1. Ag2 O2 Pd1 (space group C2/m): r²SCAN Ag 4d PDOS per atom integrated over occupied states 9.8, occupied Ag 4d band center relative to the valence band maximum -3.28 eV, Pd 4d PDOS per atom integrated over occupied states 8.5, occupied Pd 4d band center relative to the valence band maximum -2.99 eV, O 2p PDOS per atom integrated over occupied states 5.0, occupied O 2p band center relative to the valence band maximum -3.73 eV
2. N4 Sc3 Ti1 (space group Cmmm): r²SCAN bulk modulus B 234 GPa
3. Hf2 Ir3 Sn2 (space group R3m): r²SCAN ħω_p 1.96 eV, rms band velocity at the Fermi level 2.38 ×10⁵ m/s, λ × ρ0 32.8 ×10⁻¹⁶ Ω m², minimum plasma energy ħω_p 1.85 eV, largest intraband plasma frequency 2.01 eV, electrical resistivity times electron mean free path (ρ·λ) for transport along the best axis 31.8 ×10⁻¹⁶ Ω m²
4. As1 Se2 Tl1 Zr2 (space group P3̄m1): RPA on RPBE's orbitals, for r²SCAN+rVV10's lowest face γ_RPA 0.38 J m-2
5. At6 Cd1 Fr2 Sr1 (space group I4/m): HSE calculated band gap 2.4 eV
6. P4 Ru6 Sc1(202̄1) surface (space group P6̄m2), terminated by P over Ru and, on the other side, terminated by P over 2 P: r²SCAN averaged surface energy E_surf 2.01 J m-2, azimuthally averaged mean surface stress (tensile > 0) 2.4 N/m
7. tapiolite FeTa₂O₆(1 0 0) surface, terminated by 2 O over O: r²SCAN+U Fe magnetic moment (topmost sites, within atomic spheres) 3.25 μB
8. In2 Mg1 Sr8 (space group Immm): r²SCAN elastic constant C44 11.7 GPa, elastic constant C55 17.1 GPa, elastic constant C66 14.5 GPa
9. I-4 Ni3P(110) on Pm-3m ZrIr3(100): r²SCAN+rVV10 W_sep 3.95 J m-2, smallest cross-interface atomic separation 2.32 Å, work function of Ni₃P minus that of ZrIr₃ 0.14 eV
10. Ca2 H2 Te1 (space group I4/mmm): r²SCAN CBM effective mass 0.44 m_e
11. In3 Li1 (space group Pm3̄m): LDA mean atomic volume 22 Å^3/atom
12. orthorhombic MgGeN₂, Ge_N defect, crystallographic site 4a located at 0.1, 0.14, 0.41: DD-RSH-CAM (remark: further charges may be stable) transition level ε(+3/+2) measured down from the CBM 3.43 eV, transition level ε(+2/+1) measured from the VBM 1.44 eV, transition level ε(+2/+1) measured down from the CBM 3.41 eV, transition level ε(+1/0) measured from the VBM 1.90 eV, transition level ε(+1/0) measured down from the CBM 2.96 eV, transition level ε(0/−1) measured from the VBM 3.30 eV
13. BaAg2Se2 (space group I4/mmm): r²SCAN+rVV10 energy offset between the first and second valence bands 0.12 eV
14. Ag2 Mg1 Sr5 (space group I4/mcm): r²SCAN Ag 4d PDOS per atom integrated over occupied states 9.9, centroid of the occupied Ag 4d PDOS (EF = 0) -5.00 eV
15. Li15 Pd4 (space group I4̄3d), isolated Au impurity: r²SCAN (remark: it replaces Pd) ΔH_sol at saturation 0.03 eV, relaxation volume ΔV_rel 3.2 Å³ per solute atom
16. orthorhombic FeGaO3 (space group Pna21), (100) surface, ending in 3 O over Fe2Ga2O3, from the bulk band edges: r²SCAN+U E_vac − E_VBM 7.2 eV
17. Ga4 Sb2 Sn1 Te1 (space group I4̄2m), start: r²SCAN: G₀W₀@r²SCAN minimum direct gap from r²SCAN-based G₀W₀ 0.85 eV, offset of the smallest direct gap above the band gap in G0W0 starting from r2SCAN 0.00 eV
18. Ga3 Pd1 Zr2(1 1 2̄) surface (space group Cm): r²SCAN surface formation energy 1.5 J m-2
19. La2 Mg3 Pd2 (space group C2/m): r²SCAN interband contribution to ε2 at 0.5 eV 53, interband contribution to ε2 at 0.75 eV 44, interband contribution to ε2 at 1 eV 35, interband contribution to ε2 at 1.25 eV 32, interband contribution to ε2 at 1.5 eV 27, interband contribution to ε2 at 2 eV 18
20. Al1 Cr1 In2 O6 (space group R3): r²SCAN+U and HSE06 maximum squared thickness-shear coupling factor 4.9 %, largest effective transverse piezoelectric coefficient of a clamped film 0.63 C m⁻², maximum piezoelectric energy-harvesting figure of merit (FOM) 3.5 GPa
21. Co1 Pd2 Sc4 Zn1 (space group R3̄m): r²SCAN modulus of elasticity in shear 42.0 GPa, Young modulus 111 GPa, Poisson's ratio ν 0.32, theoretical density 6.12 g/cm^3, bulk modulus B 105 GPa, Ranganathan–Ostoja-Starzewski anisotropy index 0.06
22. BaZnO₂(101̄2) (P3₁21) on top of LiAlSi(110) (F4̄3m), coincidence cell 2: r²SCAN+rVV10 with HSE06 band edges valence-band offset (BaZnO₂ minus LiAlSi) -3.10 eV, conduction-band offset (BaZnO₂ minus LiAlSi) 0.417 eV
23. F6 Ga1 Mo1 (space group R3̄), at T = 300 K: r²SCAN+U median mean free path (MFP) of heat-conducting phonons 32 nm, median vg (heat carriers) 3.5 km s⁻¹, κ-weighted median phonon relaxation time 9.3 ps
24. As1 Cd1 In1 S1 (space group R3m): r²SCAN modulus of elasticity in shear 23 GPa, Young modulus 62 GPa
25. Al3 Mn1 Nb2 (space group P6₃/mmc): r²SCAN (remark: metallic, and in good metals electrons carry most of the heat) B/G ratio 1.38, longitudinal elastic wave velocity (vl) 7.12 km s⁻¹, vt 4.32 km s⁻¹, mean sound velocity vm 4.78 km s⁻¹, θ_Debye 570 K, κph,min 1.4 W/mK
26. V2Mn3Ga (space group Cmmm): r²SCAN magnetic moment 0.7 μB per atom
27. CrMnNiGa (space group F-43m): r²SCAN reflectance trough wavelength 430 nm, dip reflectance 36 %
28. Na4CaH6 (space group Cmcm): r²SCAN mean atomic volume 14 Å^3/atom
29. ThSe(100) (Fm3̄m) on CdS(100) (F4̄3m): r²SCAN+rVV10 (remark: this method failed a lab check: work of separation) W_sep 1.21 J m-2
30. Ce3 Hf1 Rb3 S8 (space group R3̄m): r²SCAN+rVV10 S 3p PDOS per atom integrated over occupied states 4.8, occupied S 3p band center relative to the valence band maximum -3.22 eV
31. Li2TiSiO5 (space group P4/nmm), electrons: r²SCAN with spin–orbit coupling thermopower S with 1e+18 carriers/cm³ at 900 K -816 μV K⁻¹, thermopower S with 1e+19 carriers/cm³ at 900 K -618 μV K⁻¹, thermopower S with 1e+20 carriers/cm³ at 900 K -420 μV K⁻¹, thermopower S with 1e+21 carriers/cm³ at 900 K -222 μV K⁻¹
32. As1 Ni1 Se1 (space group Pca2₁): r²SCAN bare Drude plasma energy 3.83 eV, minimum unscreened plasma energy over polarizations 3.66 eV, lowest plasmon energy 20.90 eV, solar absorptance αs (opaque) 47 %, visible transmittance T_vis at a film thickness of 10 nm 22 %, hyperbolic bandwidth 0.00 eV